Rb2CaCdCl6 in Fm-3m; r²SCAN+rVV10; convex hull distance ΔE_hull: 24 meV atom⁻¹; energy of cohesion: 3.52 eV per atom; mass density: 3.07 g/cm^3
NiPtCu6 in P4/nmm; PBEsol+DMFT; maximum long-time d-shell magnetic moment in the paramagnetic phase: 0.112 Bohr magnetons; maximum instantaneous local moment of a d shell: 0.962 Bohr magnetons; mass enhancement factor: 1.207
Pd5Ag in C2/m, -2% biaxial strain in the (001) plane; HISS; D(E) averaged from about 0.2 eV below to about 0.2 eV above EF: 0.930 states/eV per atom
Sn2Al2Ca2O9 in #60, tin-on-calcium antisite; r²SCAN with HSE06 band edges (remark: further charges may be stable); E_ZPL (hole capture, initial charge 0): 2.96 eV; relaxation energy for hole capture in charge state 0: 1.07 eV; mean energy of the phonons coupled to hole capture by a centre of charge 0: 58 meV; S (Huang–Rhys, lower bound) for h⁺ capture at q = 0: 18.5; crossing-point barrier for nonradiative multiphonon hole capture by the center in charge state 0: 0.83 eV; free-to-bound emission peak (radiative hole capture, initial q = 0): 1.89 eV